Formula	Symmetry	Functional	Result
La3PtN	Pnma	DFT (r2SCAN)	states at the Fermi level per eV per atom of its element (La 5d) 1.00; states at the Fermi level per eV per atom of its element (La 4f) 0.081; states at the Fermi level per eV per atom of its element (Pt 5d) 0.19; states at the Fermi level per eV per atom of its element (N 2p) 0.069
ScRu3C	Pm-3m	DFT (r2SCAN)	mean phonon frequency (Sc) 211 cm-1; mean phonon frequency (Ru) 177 cm-1; mean phonon frequency (C) 606 cm-1